Computed values

La2Rh12Sb7 (P-3) by r2SCAN => electric field gradient (EFG) V_zz at lanthanum nuclei -0.73 ×10²¹ V/m², asymmetry parameter of the electric field gradient at La 0.00, size of the La NMR quadrupolar coupling C_Q 3.62 MHz, highest pure quadrupole resonance frequency of lanthanum 0.775 MHz
ZnGa2Se4 (P-42m), Li_Zn center by r²SCAN with HSE06 band edges (remark: further charges may be stable) => (-/0) charge transition level above the VBM 0.61 eV, (-/0) charge transition level below the CBM 1.56 eV